Calculated properties

r²SCAN gives ZrCuSi2 [P4/nmm] a Tc using a Morel–Anderson pseudopotential μ* of 0.10 of 0.81 K and a Tc using a Morel–Anderson pseudopotential μ* of 0.16 of 0.00 K.
r²SCAN predicts that Ni2ZrAl intermetallic [Fm-3m] has a Tc using a Morel–Anderson pseudopotential μ* of 0.10 of 7.6 K and a Tc using a Morel–Anderson pseudopotential μ* of 0.16 of 5.2 K.
r²SCAN predicts that tetragonal hafnium dihydride has a Tc using a Morel–Anderson pseudopotential μ* of 0.10 of 0.00 K and a Tc using a Morel–Anderson pseudopotential μ* of 0.16 of 0.00 K.
r²SCAN gives Y3Ir2In3 intermetallic [P-62m] a Tc using a Morel–Anderson pseudopotential μ* of 0.10 of 2.5 K and a Tc using a Morel–Anderson pseudopotential μ* of 0.16 of 1.2 K.